## A-type Y2O3 (P-3m1), C on O's site, site 1a at 0 0 0
r2SCAN with HSE06 band edges results
remark: further charges may be stable
emission width at 300 K (electron capture at charge 0): 0.59 eV

## Ba-Pd-Ga compound BaPd<sub>4</sub>Ga<sub>6</sub> (P-6m2, hexagonal)
r2SCAN results
shear modulus: 36.3 GPa
Young's modulus: 97.4 GPa
Poisson ratio: 0.34
density: 8.28 g/cm³
hydrostatic bulk modulus: 102 GPa
universal anisotropy index: 0.06

## CsC<sub>2</sub>N<sub>5</sub> (C2/c, monoclinic)
r2SCAN results
electronic permittivity: 2.50
ionic permittivity: 2.09
refractive index: 1.58
birefringence: 0.312
reflectance below the gap: 0.051
electronic polarisability: 11.0 Å³ per formula unit

## BaSr<sub>2</sub>GaO<sub>4</sub>F (I4/mcm, tetragonal), gallium vacancy defect (VGa), defect formation energy minimized over growth conditions
r2SCAN with HSE06 band edges results
formation energy with Fermi level at valence band top (charge -3): 10.03 eV

## Sr<sub>2</sub>ZnGe<sub>2</sub>O<sub>7</sub>(101) (P-42<sub>1</sub>m, tetragonal), O (out of GeO) termination above Sr, O, O, Ge (out of GeO) and O
r2SCAN results
surface energy: 0.90 J/m2

## strontium fluoride (Sr<sub>4</sub>F<sub>9</sub>) (I4/mmm, tetragonal)
r2SCAN results
volume: 15.2 Å³/atom

## AuInTe2 (I-42m)
r2SCAN+rVV10 results
remark: without LO-TO splitting
highest zone-center phonon: 194 cm-1

## tetragonal InGaP<sub>2</sub>(112) [zincblende (110)]/cubic La<sub>2</sub>O<sub>3</sub>(110)
r2SCAN+rVV10 with HSE06 band edges results
valence offset (film less substrate): 2.42 eV
conduction offset (film less substrate): -0.71 eV

## calcium magnesium antimonide (CaMg<sub>2</sub>Sb<sub>2</sub>) (P-3m1, trigonal), (10-12) facet, a half-occupied layer of Ca termination above Mg, from the bulk band edges
HSE06 results
surface ionization energy: 3.67 eV

## strontium zinc silicide (Sr<sub>2</sub>ZnSi<sub>2</sub>) (C2/m, monoclinic)
r2SCAN results
resistivity times mean free path along worst axis: 105 ×10⁻¹⁶ Ω m²
spin polarisation of current: 28 %

## ZrNiP (P-6m2)
PET-OMat-S (machine-learned potential) results
formation energy: -1.18 eV/atom

## Ca-Mg-Ni compound Ca<sub>2</sub>Mg<sub>2</sub>Ni<sub>15</sub> (R-3m, rhombohedral)
r2SCAN results
magnetic moment: 0.36 μB/atom

## orthorhombic Pt<sub>2</sub>Ge<sub>3</sub>(100) on top of cubic Ag(110)
r2SCAN+rVV10 results
work of separation: 2.12 J/m²
shortest distance across: 2.60 Å
contact potential: 0.467 eV

## La<sub>3</sub>Si<sub>2</sub>O<sub>8</sub>F (C2/c, monoclinic), T = 600 K
r2SCAN results
cubic forces at classical thermal displacements percent of harmonic: 20
four phonon percent of heat carrying phonons scattering: 17
tunnelling percent of conductivity: 41

## HfNi5As (P4/mmm)
r2SCAN results
permittivity at 633 nm (ε1): 6.1
permittivity at 633 nm (ε2): 31

## barium tin phosphide (Ba<sub>3</sub>Sn<sub>2</sub>P<sub>4</sub>) (P2<sub>1</sub>/c, monoclinic)
r2SCAN+rVV10 results
bulk over shear modulus: 1.64
longitudinal sound speed: 4.10 km/s
transverse sound speed: 2.38 km/s
mean sound speed: 2.64 km/s
Debye temperature: 251 K
minimum lattice thermal conductivity: 0.50 W/(m K)

## Cd<sub>3</sub>Zn<sub>3</sub>S<sub>4</sub>Te<sub>2</sub> (Cm, monoclinic), neutral tellurium antisite on the zinc site (TeZn) (site 1 of 3), vs. pure elements, 36 atoms/cell
PBEsol results
formation energy: 2.31 eV

## Mg3CdTe4 (P-43m), -0.5% uniaxial strain along [111]
PBEsol results
lowest optical phonon at the zone centre (negative if imaginary): 38.96 cm⁻¹
mean lattice thermal conductivity at 300 K: 5.362 W/(m K)
lattice thermal conductivity across the c axis at 300 K: 5.385 W/(m K)
lattice thermal conductivity along the c axis at 300 K: 5.316 W/(m K)
mean lattice thermal conductivity at 300 K with a single isotope of each element: 5.463 W/(m K)

## Bi<sub>6</sub>Ti<sub>3</sub>TeO<sub>18</sub> (P1, triclinic), tellurium vacancy defect (VTe), defect formation energy minimized over growth conditions
r2SCAN with HSE06 band edges results
formation energy with Fermi level at valence band top (charge -4): 12.49 eV
formation energy with Fermi level at valence band top (charge -6): 15.36 eV

## ZnIn2Te4 (I-4)
BLYP results
volume: 38.5 Å³/atom

## Co<sub>79</sub>P<sub>21</sub> glass
r2SCAN results
remark: a learned potential made the glass; this method failed its lab check
vibrational thermal conductivity at 300 K: 0.85 W/(m K)

## 2H-tungsten(IV) sulfide (P6<sub>3</sub>/mmc, hexagonal), silicon-for-tungsten substitution (SiW)
HSE06 results
zero phonon line (hole capture at charge -2): 0.93 eV
relaxation energy (hole capture at charge -2): 0.05 eV
emission peak if radiative (hole capture at charge -2): 0.88 eV
emission width at 300 K (hole capture at charge -2): 0.12 eV

## Ir-Zn-Sn compound IrZnSn<sub>4</sub> (C2/m, monoclinic)
r2SCAN results
unscreened plasma energy of free electrons: 4.11 eV
least unscreened plasma energy over polarisations: 2.63 eV
lowest plasmon: 13.98 eV
sunlight absorbed by an opaque piece: 37 %
daylight through a 10 nm film: 14 %
width of hyperbolic range: 0.00 eV

## BaAg<sub>2</sub>GeSe<sub>2</sub>S<sub>2</sub> (C2, monoclinic)
r2SCAN+rVV10 results
bulk over shear modulus: 2.46
longitudinal sound speed: 3.51 km/s
transverse sound speed: 1.80 km/s
mean sound speed: 2.01 km/s
Debye temperature: 206 K
minimum lattice thermal conductivity: 0.46 W/(m K)